| Formula | Symmetry | Theory | Calculated least direct gap [eV] |
|---|---|---|---|
| F6 In1 Y1 | Amm2 | r2SCAN+rVV10 | 5.02 |